First-principles data

Q: What does DFT (r2SCAN) give for the calcium thorium nitride CaThN2 (I41/amd)?
A: The unit-cell volume is 267.7 Å³, the number of formula units Z is 4 and the volume per atom is 16.73 Å³.

Q: What does DFT (r2SCAN) give for the K-Cd-Tl compound K2Cd3Tl (P4332)?
A: The unit-cell volume (24 atoms) is 725.5 Å³.

Task: estimate the GFN1-xTB (tight binding) result for Al3PAs2 (I-4m2).
Answer: unit-cell volume (Z = 2) 258.3 Å³

Task: estimate the optPBE-vdW result for AuSCl (P-1).
Answer: unit-cell volume 152.0 Å³ and number of atoms in the cell 6

Task: estimate the vdW-DF-cx result for the titanium niobium sulfide TiNb3S8 (P2/m).
Answer: unit-cell volume (Z = 1) 222.5 Å³ and volume per atom 18.54 Å³

Q: What does DFT (PBEsol) give for GeBiSbSe4 (I-4m2)?
A: The unit-cell volume (14 atoms) is 367.0 Å³ and the volume per atom is 26.22 Å³.

Q: What does r2SCAN+rVV10 give for Co2CaBP (I4mm)?
A: The unit-cell volume (Z = 2) is 132.5 Å³ and the volume per atom is 13.25 Å³.

Task: estimate the DFT (r2SCAN) result for the potassium bismuth fluoride KBiF4 (P4/mmm).
Answer: unit-cell volume 98.16 Å³ and number of atoms in the cell 6

Q: What does DFT (PBEsol) give for the Ti-Mo compound TiMo5 (Cmmm)?
A: The unit-cell volume is 183.2 Å³, the number of atoms in the cell is 12 and the volume per atom is 15.27 Å³.

Task: estimate the PET-OMat-S (machine-learned potential) result for Zn4MgS4Se (Imm2).
Answer: unit-cell volume 428.6 Å³, number of atoms in the cell 20 and volume per atom 21.43 Å³

Task: estimate the DFT (PBEsol) result for Pt2Ni5Al7 (P2/m).
Answer: unit-cell volume (Z = 1) 174.9 Å³

Task: estimate the DFT (r2SCAN) result for the yttrium protactinium hydride YPaH6 (Pm-3).
Answer: unit-cell volume (8 atoms) 71.68 Å³

Q: What does PET-OMat-S (machine-learned potential) give for the Cu-Al compound CuAl3 (Pm-3m)?
A: The unit-cell volume (Z = 1) is 60.15 Å³.

Task: estimate the PW91 result for wurtzite ZnS (P63mc).
Answer: unit-cell volume (4 atoms) 82.43 Å³

Task: estimate the hybrid DFT (HSE06) result for Sr3Ag2O5 (I-4m2).
Answer: unit-cell volume (20 atoms) 332.2 Å³

Task: estimate the r2SCAN+U+rVV10 result for the potassium cadmium iron chloride KCdFeCl5 (C2/c).
Answer: unit-cell volume (Z = 4) 856.0 Å³

Q: What does DFT (r2SCAN) give for the barium iron hafnium oxide Ba4Fe3HfO12 (R3m)?
A: The unit-cell volume (hexagonal axes) is 1645 Å³, the number of atoms in the cell is 120 and the volume per atom is 13.71 Å³.

Task: estimate the DFT (r2SCAN) result for GaAl3P2As2 (R3m).
Answer: unit-cell volume (hexagonal axes, 24 atoms) 519.2 Å³

Q: What does PET-OMAD-S (machine-learned potential) give for Y2NBi (P4/nmm)?
A: The unit-cell volume is 181.2 Å³, the number of atoms in the cell is 8 and the volume per atom is 22.65 Å³.

Q: What does PET-OMAD-S (machine-learned potential) give for the cesium tin selenide CsSnSe3 (P-1)?
A: The unit-cell volume (Z = 2) is 348.9 Å³.

Q: What does r2SCAN+rVV10 give for the chromium iridium selenide Cr2IrSe5 (Cm)?
A: The unit-cell volume (32 atoms) is 626.6 Å³ and the volume per atom is 19.58 Å³.

Q: What does vdW-DF2 give for bowieite (Rh2S3)?
A: The unit-cell volume is 352.8 Å³ and the number of atoms in the cell is 20.

Task: estimate the DFT (PBEsol) result for the barium lead oxide BaPb3O4 (I4mm) (remark: doubtful: it relaxed to a cell whose proportions differ from the given one's by over 8%).
Answer: unit-cell volume (Z = 2) 326.9 Å³ and volume per atom 20.43 Å³

Q: What does DFT (PBEsol) give for the calcium aluminum gallium nitride Ca2AlGaN2 (P4mm)?
A: The unit-cell volume is 93.47 Å³ and the number of atoms in the cell is 6.